PtCu3Al6 in P3m1, -1.2% biaxial strain in the (0001) plane; BEEF-vdW; density of states within about 0.2 eV of the Fermi level: 0.291 states/eV per atom; energy relative to the unstrained cell: 3.415 meV/atom; mean in-plane stress, positive in tension: -2.945 GPa
monoclinic SrGaSn$_2$ intermetallic in C2/c, no. 15; r2SCAN meta-GGA; electrons per atom (filled shells, Ga 4s): 1.2; band centre from the Fermi level (filled shells, Ga 4s): -6.28 eV; electrons per atom (filled shells, Ga 4p): 2.3; band centre from the Fermi level (filled shells, Ga 4p): -3.16 eV; electrons per atom (filled shells, Sn 5s): 1.5; band centre from the Fermi level (filled shells, Sn 5s): -6.89 eV
orthorhombic YBe$_2$B$_4$O$_8$(BO$_3$) in Pna2$_1$, no. 33; r2SCAN meta-GGA; bulk modulus: 116 GPa
SrTiSi2O7 in Cmcm; r2SCAN meta-GGA; elastic constant (C11): 255 GPa; elastic constant (C12): 39.9 GPa; elastic constant (C13): 75.0 GPa; elastic constant (C22): 143 GPa; elastic constant (C23): 40.4 GPa; elastic constant (C33): 292 GPa